r2SCAN meta-GGA predicts that Ca3In4Sn in Cmcm (remark: metallic, and in good metals electrons carry most of the heat) has a ratio of bulk modulus to shear modulus of 1.94, a longitudinal acoustic velocity of 3.73 km s⁻¹, a transverse sound velocity of 2.06 km s⁻¹, an average sound velocity of 2.30 km s⁻¹, a θ_D of 225 K and a κ_L,min of 0.47 W/m-K. r2SCAN meta-GGA gives Ba2Au5Al5 in Amm2 (remark: metallic, and in good metals electrons carry most of the heat) a ratio of bulk modulus to shear modulus of 2.16, a longitudinal acoustic velocity of 3.82 km s⁻¹, a transverse sound velocity of 2.05 km s⁻¹, an average sound velocity of 2.29 km s⁻¹, a θ_D of 245 K and a κ_L,min of 0.57 W/m-K.